Calculated properties

| Compound | Theory | Conventional cell volume (Z = 2) [Å³] | Volume per atom [Å³] |
|---|---|---|---|
| hexagonal GaP | MACE-MPA-0 (machine-learned potential) | 83.96 | 20.99 |